DFT results

## Ru2SiB2 (I4/mmm), (105) surface
DFT (r2SCAN) results
γ_surf: 2.47 J/m2

## InGaO3(0001)/Nd2O3(0001)
r2SCAN+rVV10 results
work of separation: 1.34 J/m2
shortest interfacial contact distance: 1.84 Å
interface dipole potential: -0.683 eV

## tetragonal FePt2Ni (P4/mmm, tetragonal)
MACE-MPA-0 (machine-learned potential) results
lowest zone-center optical phonon frequency (negative if imaginary): 104.9 cm-1

## MgAl2S4 (R-3m), interstitial Al
r2SCAN+rVV10 with HSE06 band edges results
remark: further charges may be stable
zero-phonon energy for electron capture at a centre of charge +2: 1.85 eV
Franck-Condon shift d_FC for capture of an electron by a center of charge +2: 0.84 eV
⟨ħω⟩ (e⁻ capture, initial q = +2): 39 meV
lower limit of the Huang-Rhys parameter for electron capture at q = +2: 21.8
classical barrier for nonradiative electron capture in the +2 charge state: 0.30 eV
PL peak position for radiative electron capture by the +2 charge state: 1.00 eV